Calculated properties

hexagonal SrPdAs in P63/mmc | DFT (r2SCAN) | conventional cell volume 142.8 Å³ | number of atoms in the cell 6
Ti4CN2O in P2/m | MACE-MPA-0 (machine-learned potential) | unit cell volume (Z = 1) 77.97 Å³ | volume per atom 9.747 Å³